First-principles data

Within DFT (LDA), ScPt2Zn3 (P6/mmm, no. 191) is found to have a volume of the conventional unit cell (Z = 1) of 92.35 Å³ and a volume per atom of 15.39 Å³.